r²SCAN+rVV10 gives amorphous Zr₀.₅₄Si₀.₃₅Hf₀.₁₁O₂ (remark: a learned potential made the glass) a Cahill-Pohl minimum thermal conductivity at 300 K of 1.0 W/(m K), a Cahill-Pohl minimum thermal conductivity at high temperature of 1.2 W/(m K), a longitudinal speed of sound of 5.55 km/s and a transverse speed of sound of 2.94 km/s.

r²SCAN+rVV10 with HSE06 band edges predicts that N on the Te site (N(Te)) in tetragonal Ag₂AlGaTe₄ in I-4 (at the chemical potential limit most favorable to the defect) has a formation energy with Fermi level in mid gap of 3.09 eV.

r²SCAN shifted to the HSE06 gap gives Pr3Si2S8Br in C2/c a refractive index at 589 nm (at 10° from a) of 2.46, a refractive index at 589 nm (along b) of 2.46 and a refractive index at 589 nm (nearly perpendicular to the ab plane) of 2.49.

r2SCAN meta-GGA predicts that a (100)-oriented surface of tetragonal VO (vanadium monoxide) in P4/nmm (9.8 Å slab) has a density of states within about 0.2 eV of the Fermi level of 0.291 states/eV per atom.

HSE06 + spin-orbit coupling gives Ge5Te4Se in I4/mmm a mean electron mass of 0.14 electron masses.

r²SCAN+rVV10 gives monoclinic MnSe₄Te in P2/m a mean Bader basin volume (Mn) of 10.8 Å³, a mean Bader basin volume (Te) of 21.5 Å³ and a mean Bader basin volume (Se) of 27.9 Å³.

r²SCAN with HSE06 band edges predicts that Sn on the In site (Sn(In)) in tetragonal Ag₂BInS₄ in I-4 (remark: further charges may be stable) has a transition level above valence band (+1/-1) of 1.47 eV and a transition level below conduction band (+1/-1) of 0.68 eV.

r²SCAN+D3(BJ) gives Sn2PtS4Se2 in C2/m (+1% biaxial strain in the (100) plane) a lowest optical phonon at the zone centre (negative if imaginary) of 56.62 cm⁻¹.

r2SCAN meta-GGA predicts that tetragonal Mo₄Ta₅Ti in P4/mmm has a states at Fermi level with spin-orbit coupling of 0.90 per eV per atom.

r²SCAN+U gives calcite-type chromium borate a Curie temperature of 6.9 K, a mean field temperature of 9.8 K, a Curie Weiss temperature of 9.8 K, a magnon bandwidth of 3.8 meV, a spin wave stiffness of 8.2 meV Å² and an exchange stiffness of 0.23 pJ/m.

r²SCAN+U predicts that CdV2(P2O7)2 in P-1 (at 300 K) has a lattice thermal conductivity within one 100 nm grain (a) of 2.1 W/(m K), a lattice thermal conductivity within one 100 nm grain (b) of 2.1 W/(m K) and a lattice thermal conductivity within one 100 nm grain (c) of 1.7 W/(m K).

HSE06 hybrid DFT predicts that the (110) surface of Sr2AuBi in Fm-3m (8.3 Å film) has a surface ionization energy of 3.18 eV.